Calculated properties

* α-quartz SiO₂ in P3₂21, No. 154, Ag at an interstitial site: r2SCAN with HSE06 band edges (remark: further charges may be stable) zero phonon line (hole capture at charge -1) 5.95 eV, mean phonon energy (hole capture at charge -1) 74 meV
* Ca2ThSi8O20 in I422, Ca vacancy: r2SCAN with HSE06 band edges (remark: further charges may be stable) zero phonon line (electron capture at charge -1) 4.03 eV, relaxation energy (electron capture at charge -1) 1.66 eV, mean phonon energy (electron capture at charge -1) 79 meV, lower bound on the Huang Rhys factor (electron capture at charge -1) 21.1, classical barrier to nonradiative capture (electron capture at charge -1) 0.85 eV, emission peak if radiative (electron capture at charge -1) 2.37 eV
* tetragonal Zn₃BeTe₄ in I4̄2m, No. 121, native Te interstitial: r2SCAN+rVV10 with HSE06 band edges (remark: further charges may be stable) zero phonon line (hole capture at charge -2) 2.27 eV, relaxation energy (hole capture at charge -2) 0.85 eV, mean phonon energy (hole capture at charge -2) 12 meV, lower bound on the Huang Rhys factor (hole capture at charge -2) 70.9, classical barrier to nonradiative capture (hole capture at charge -2) 0.59 eV, emission peak if radiative (hole capture at charge -2) 1.41 eV
* rhombohedral Li₇NbO₆ in R3, No. 146, O vacancy, 9b position, fractional coordinates 0.05, 0.68, 0.1: r2SCAN with HSE06 band edges (remark: The perfect crystal gains by a distortion that a defect or a carrier set off in another calculation, so it is probably unstable at 0 K, and these numbers are for the undistorted form) zero phonon line (hole capture at charge +1) 3.24 eV, relaxation energy (hole capture at charge +1) 1.19 eV, mean phonon energy (hole capture at charge +1) 66 meV, lower bound on the Huang Rhys factor (hole capture at charge +1) 17.9, classical barrier to nonradiative capture (hole capture at charge +1) 0.89 eV, emission peak if radiative (hole capture at charge +1) 2.05 eV